| crystal | symmetry | method | result |
|---|---|---|---|
| Ga8RhY2 | P4/mmm | DFT-r2SCAN | bandwidth of hyperbolic dispersion 0.00 eV; absorptive part ε_2 of the interband dielectric function averaged from 800 to 2500 nm 39 |
| Ce3N2Te2 | C2/m | DFT-r2SCAN | number of 5s electrons per tellurium atom in filled states 1.7; normalized first moment of the occupied Te 5s projected density of states about E_F -11.13 eV; number of 5p electrons per tellurium atom in filled states 4.5; normalized first moment of the occupied Te 5p projected density of states about E_F -2.71 eV |
| F-43m TiPtGe(100) on Pnma SrHfO3(010) | - | r2SCAN+rVV10 with HSE06 band edges | valence band discontinuity ΔE_v (positive if higher in TiPtGe) 3.43 eV; conduction band discontinuity ΔE_c (positive if higher in TiPtGe) -0.81 eV |
| PtCo5 | Amm2 | DFT-r2SCAN | E_form -0.01 eV/atom |